{"formula": "L12 TmPt3", "xc": "BEEF-vdW", "remark": "4f moments left out", "magnetic moment per formula unit [μB]": 0.00}
{"formula": "NbW2B", "sg": "P42/n", "xc": "r2SCAN meta-GGA", "magnetic moment per formula unit [μB]": 0.00}
{"formula": "NiNb4S8", "sg": "P6_3/mmc, No. 194", "xc": "r²SCAN+rVV10", "magnetic moment [μB/formula unit]": 1.67}
{"formula": "PtRuCuAl", "sg": "P42/mmc", "xc": "HSE06 hybrid DFT", "remark": "another spin order may be lower", "magnetic moment per formula unit [μB]": 1.32}
{"formula": "Hf5Ge4", "sg": "Pnma, No. 62", "xc": "OFR2", "net moment [μB per formula unit]": 0.00}
{"formula": "Li3CrV2Se6", "sg": "C2/m, No. 12", "xc": "r2SCAN meta-GGA", "net magnetic moment [μB/formula unit]": 7.00}
{"formula": "Y6AlSi2", "sg": "P-62m", "xc": "r2SCAN meta-GGA", "total spin moment [μB per formula unit]": 5.0}
{"formula": "Sr2CuFeO6", "sg": "P4/mmm", "xc": "r²SCAN+U", "magnetic moment per formula unit [μB]": 0.00}